Calculated properties

* LaAlSe2 (Cm): MACE-MPA-0 (machine-learned potential) cell volume (Z = 4) 407.6 Å³, volume per atom 25.48 Å³
* ordered AlTe<sub>0.5</sub>Se<sub>0.5</sub> (R3m, No. 160): DFT-LDA unit-cell volume (hexagonal axes) 324.7 Å³, number of atoms in the cell 12, volume per atom 27.06 Å³
* BaAu<sub>2</sub>SbAs (P2<sub>1</sub>/m, No. 11): r2SCAN+rVV10 unit cell volume (Z = 2) 244.8 Å³
* ordered Zr<sub>2</sub>Si<sub>0.5</sub>Ge<sub>0.5</sub> (I422, No. 97): optB86b-vdW volume of the conventional unit cell (12 atoms) 233.6 Å³